Calculated properties

Sr16CoCuSi30 (Pmm2, orthorhombic) was studied in r2SCAN+rVV10, where its total magnetic moment equals 0.00 μB/formula unit.
WCoPt2 (I4/mmm, tetragonal) was studied in HSE03 (remark: other calculations of this phase find no net moment), where its total magnetic moment equals 2.58 μB/formula unit.
Li2Cu2TeO6 (C2/m, monoclinic) was studied in PBE0, where its total magnetic moment equals 0.00 μB/formula unit.
Within r2SCAN+U+rVV10, Rb2MoBrCl6 (P1, triclinic) is found to have a total magnetic moment of 1.0 μB/formula unit.
CsTlAgTiF6 (F-43m, cubic) was studied in RPBE (remark: another spin order may be lower), where its total magnetic moment equals 0.95 μB/formula unit.
Within r2SCAN+U, RbCeCoO4 (P21/m) is found to have a total magnetic moment of 0.00 μB/formula unit.
LaPdSi3 (I4mm, tetragonal) was studied in r²SCAN, where its total magnetic moment equals 0.00 μB/formula unit.
Within r²SCAN, Rb5F6 (C2/m, monoclinic) is found to have a total magnetic moment of 1.00 μB/formula unit.
Within r²SCAN, CsVMoO6 (Imma, orthorhombic) is found to have a total magnetic moment of 0.00 μB/formula unit.
NbFe6Ge6 (P6/mmm, hexagonal) was studied in PBE (remark: other calculations of this phase find no net moment), where its total magnetic moment equals 11.83 μB/formula unit.
Within r²SCAN, V3Te2Se2 (C2/m, monoclinic) is found to have a total magnetic moment of 0.00 μB/formula unit.
MnFeSi2 (P2_1, monoclinic) was studied in r²SCAN, where its total magnetic moment equals 3.10 μB/formula unit.
HfZr4Ge3 (I4/mcm) was studied in PBEsol, where its total magnetic moment equals 0.00 μB/formula unit.
Within r²SCAN, half-Heusler yttrium platinum antimonide is found to have a total magnetic moment of 0.00 μB/formula unit.
Within r²SCAN, Fe3RuPt12 (P4/mmm, tetragonal) is found to have a total magnetic moment of 0.00 μB/formula unit.
Ga2Te2S (Imm2, orthorhombic) was studied in r2SCAN+rVV10, where its total magnetic moment equals 0.00 μB/formula unit.